DFT results

With DFT-PBEsol, we obtain for Bi2TaSbO10 (P4mm) a unit cell volume (14 atoms) of 290.7 Å³ and a volume per atom of 20.76 Å³.

With MACE-MPA-0 (machine-learned potential), we obtain for SnHgK2I6 (P4/mmm) a unit cell volume (10 atoms) of 459.8 Å³ and a volume per atom of 45.98 Å³.